When intermetallic Hf2Fe2Zn (Immm) is calculated with vdW-DF-cx, the cell volume is 151.6 Å³ and the number of atoms in the cell is 10. We ran r2SCAN on GeV2C2Sn (P3m1) and found that its cell volume is 95.98 Å³ and its number of atoms in the cell is 6. We ran r2SCAN on the lithium indium selenide LiInSe2 (Pna2_1) and found that its unit cell volume is 422.7 Å³ and its number of formula units Z is 4. We ran r²SCAN-L on intermetallic TaAg2Pt2 (Cm) and found that its cell volume (10 atoms) is 165.5 Å³ and its volume per atom is 16.55 Å³. When the bismuth oxide Bi2O3 (Pbcn) is calculated with r²SCANh, the cell volume is 357.4 Å³ and the number of formula units Z is 4. When the niobium silicide NbSi (P2_13) is calculated with SevenNet-l3i5 (machine-learned potential), the unit cell volume is 130.4 Å³ and the number of atoms in the cell is 8. We ran r²SCAN+D3(BJ) on Ti3S4Te2 (P-3m1) and found that its unit cell volume (Z = 1) is 194.8 Å³. When CsCON (R-3c) is calculated with r2SCAN, the volume of the conventional unit cell (hexagonal axes, Z = 18) is 1369 Å³ and the volume per atom is 19.02 Å³.